{"formula": "amorphous 87TiO2·9.3SiO2·3.6Nb2O5", "xc": "r2SCAN+rVV10", "remark": "a learned potential made the glass", "high-frequency dielectric constant": 5.27, "static dielectric constant": 27.0}